Computed values

Q: What does RPBE give for ReSb4 (space group P-1)?
A: The unit cell volume is 281.7 Å³ and the number of formula units Z is 2.

Task: estimate the r2SCAN+rVV10 result for Cu2PSe4 (space group I-42m).
Answer: unit cell volume 307.2 Å³, number of atoms in the cell 14 and volume per atom 21.94 Å³